r2SCAN gives InAg3 (I4/mmm) a conventional cell volume (Z = 2) of 146.7 Å³.
PBE gives rocksalt NbC (Fm-3m) a volume of the unit cell (Z = 4) of 90.08 Å³.
PBE predicts that rocksalt LaTe has a cell volume (8 atoms) of 273.0 Å³.
rVV10 predicts that HgCaAsCl (R-3m) has a unit-cell volume (hexagonal axes, 24 atoms) of 615.0 Å³ and a volume per atom of 25.62 Å³.
PBE+D3(BJ) predicts that trigonal Te has a unit-cell volume of 98.04 Å³ and a number of atoms in the cell of 3.
r²SCAN+U gives K2FeMo2O8·2H2O (P-1) a volume of the conventional unit cell of 253.8 Å³ and a number of atoms in the cell of 19.
HSEsol predicts that ZnNa2SiS4 (Pna21) has a volume of the unit cell (Z = 4) of 679.7 Å³.
r2SCAN gives TlSbF4 (P21/c) a unit-cell volume (24 atoms) of 426.7 Å³.